r2SCAN run on langasite-type NbGa₃Sr₃Si₂O₁₄ finished: 1D u_rms(Sr) at 0 K = 0.041 Å, 1D u_rms(Ga) at 0 K = 0.038 Å, 1D u_rms(Nb) at 0 K = 0.034 Å, 1D u_rms(Si) at 0 K = 0.042 Å, 1D u_rms(O) at 0 K = 0.059 Å
r2SCAN run on CsMgPO4 in P21/c finished: 1D u_rms(Cs) at 0 K = 0.050 Å, 1D u_rms(Mg) at 0 K = 0.052 Å, 1D u_rms(P) at 0 K = 0.045 Å, 1D u_rms(O) at 0 K = 0.071 Å
r2SCAN run on rhombohedral BiGdO₃ in #148 finished: 1D u_rms(Gd) at 0 K = 0.032 Å, 1D u_rms(Bi) at 0 K = 0.032 Å, 1D u_rms(O) at 0 K = 0.062 Å
r2SCAN run on tetragonal HfMgN₂ in #141 finished: 1D u_rms(Mg) at 0 K = 0.050 Å, 1D u_rms(Hf) at 0 K = 0.027 Å, 1D u_rms(N) at 0 K = 0.051 Å
r2SCAN+rVV10 run on monoclinic ordered Ba₀.₂Ca₀.₈Te in #12 finished: 1D u_rms(Ba) at 0 K = 0.040 Å, 1D u_rms(Ca) at 0 K = 0.056 Å, 1D u_rms(Te) at 0 K = 0.041 Å
r2SCAN+U run on trigonal Ti₂CoSr₃O₉ in #164 finished: 1D u_rms(Sr) at 0 K = 0.039 Å, 1D u_rms(Co) at 0 K = 0.032 Å, 1D u_rms(Ti) at 0 K = 0.038 Å, 1D u_rms(O) at 0 K = 0.058 Å
r2SCAN+rVV10 run on CdTe in P6422 finished: 1D u_rms(Cd) at 0 K = 0.051 Å, 1D u_rms(Te) at 0 K = 0.042 Å
r2SCAN run on monoclinic Al₄CdO₇ in #15 finished: 1D u_rms(Cd) at 0 K = 0.037 Å, 1D u_rms(Al) at 0 K = 0.044 Å, 1D u_rms(O) at 0 K = 0.056 Å